Computed values

Q: What does PBE0 give for Pb3Sn3SeS5 (space group Cm) (remark: doubtful: it includes the strain energy of another functional's geometry)?
A: The alloy formation enthalpy from the R3m parent compounds PbSnSe₂ and PbSnS₂ is 1.051 meV atom⁻¹.